First-principles data

According to r²SCAN, tetragonal SrCa2AsN in #123 has a unit cell volume of 115.1 Å³ and a number of formula units Z of 1.

At the r²SCAN level, rhombohedral scandium(III) sulfide in #167 shows a unit cell volume (hexagonal axes, 30 atoms) of 637.5 Å³.

At the GGA-PBEsol level, MgMoO4 in P4/nbm shows a unit cell volume (Z = 2) of 126.9 Å³.

At the r²SCAN+rVV10 level, monoclinic BaSbP in #11 shows a unit cell volume (Z = 2) of 183.0 Å³.

At the BEEF-vdW level, trigonal ZnAl2GeO6 in #164 shows a unit cell volume (10 atoms) of 114.8 Å³.

According to PBEsol+D3, vacancy-ordered double perovskite rubidium hexabromotellurate has a unit cell volume of 1157 Å³ and a number of formula units Z of 4.

At the rigid-ion Morse (force field) level, monoclinic Sc4GeO8 in #12 shows a unit cell volume of 337.1 Å³ and a number of formula units Z of 2.

At the MACE-MPA-0 (machine-learned potential) level, B2 ZrCo in Pm-3m (remark: not the ground state) shows a unit cell volume of 32.57 Å³, a number of atoms in the cell of 2 and a volume per atom of 16.29 Å³.